Calculated properties

Fe6SiP2 in P-6; r2SCAN; self-consistent anisotropy field in r2SCAN: 2.2 T; self-consistent magnetic hardness κ in r2SCAN: 0.90; self-consistent bound on the energy product in r2SCAN: 357 kJ/m³; magnetisation μ0M in r2SCAN: 1.34 T